When N4Sc3Ti (space group Pm-3m) is calculated with DFT (r2SCAN), the volumetric mass density is 4.58 g/cm³, the cohesive energy (E_coh) is 6.59 eV per atom and the electronic density of states at the Fermi level N(EF) is 0.163 per eV per atom.
We ran DFT (r2SCAN) on La2Pt2Sb (space group P4/mbm) and found that its incompressibility is 92 GPa.
When AlNiRuSc (space group F-43m) is calculated with DFT (r2SCAN), the average volume per atom is 14.1 Å^3/atom.
We ran r²SCAN+rVV10 on K2NpS6Sc2 (space group C2/m) and found that its net spin moment is 0.00 μB per atom.
We ran hybrid DFT (HSE06) on As3Rb5Si (space group Pnma) and found that its computed E_gap is 1.23 eV.
We ran DFT (r2SCAN) on CeCuLiS3 (space group P2_1/m) and found that its E_f is -1.47 eV per atom.
We ran HSE06 with spin–orbit coupling on AuF (space group P2_1/m) and found that its σ/τ (undoped, best-conducting axis, 300 K) is 0.084 ×10¹⁸ per Ω m s, its σ/τ (undoped, best-conducting axis, 600 K) is 2.1 ×10¹⁸ per Ω m s, its σ/τ (undoped, best-conducting axis, 900 K) is 7.9 ×10¹⁸ per Ω m s, its second-largest principal value of intrinsic σ/τ at room temperature is 0.074 ×10¹⁸ per Ω m s, its second-largest principal value of intrinsic σ/τ at 600 K is 1.7 ×10¹⁸ per Ω m s and its second-largest principal value of intrinsic σ/τ at 900 K is 5.8 ×10¹⁸ per Ω m s.
We ran DFT (r2SCAN) on Rh5RuTi6 (space group Immm) (remark: elastically unstable) and found that its elastic constant C11 is 297 GPa, its elastic constant C12 is 169 GPa, its elastic constant C13 is 168 GPa, its elastic constant C22 is 278 GPa, its elastic constant C23 is 160 GPa and its elastic constant C33 is 264 GPa.
We ran DFT (r2SCAN) on As3Cu4SnSr2 (space group P-4m2) and found that its Cu–As nearest-neighbor distance is 2.41 Å, its Cu–Sn nearest-neighbor distance is 2.62 Å and its Sr–As nearest-neighbor distance is 3.24 Å.
When Ca2HfN4Ta (space group P2/m) is calculated with DFT (r2SCAN), the modulus of the tantalum nuclear quadrupole coupling e²Qq/h is 517 MHz and the max. NQR freq. (Ta) is 110 MHz.
We ran r²SCAN+rVV10 with HSE06 band edges on N replacing S in InS (space group R3m) (on the 3a site, fractional coordinates 0, 0, 0.29) and found that its zero-phonon transition energy for electron capture by the q = 0 defect is 0.95 eV, its lattice relaxation energy for electron capture by the 0 charge state is 0.18 eV, its average vibrational quantum for electron capture by a centre of charge 0 is 25 meV, its Huang–Rhys factor S (lower bound, electron capture, q = 0) is 7.2, its classical NMP barrier (e⁻ capture, initial charge state 0) is 0.86 eV and its luminescence band maximum for radiative capture of an electron by the defect with charge 0 is 0.78 eV.
We ran r²SCAN+rVV10 on CuGa4InTe8 (space group P-42m) (remark: without LO-TO splitting) and found that its highest optical phonon frequency at Γ is 236 cm-1.